{"compound": "amorphous In0.67Zn0.33O1.335", "method": "r2SCAN+rVV10", "remark": "a learned potential made the glass", "density d [g/cc]": 6.50}